DFT results

Calculations on Ni3AuSn6 (space group #166) with r²SCAN+rVV10 yield a unit-cell volume (hexagonal axes) of 586.3 Å³, a number of atoms in the cell of 30 and a volume per atom of 19.54 Å³.